Simulation summary

Calculations on 4H-germanium (P63/mmc before relaxation) with r²SCAN (remark: doubtful: it includes the strain energy of another functional's geometry) yield a ΔE relative to the 2H diamond structure of -8.56 meV per atom.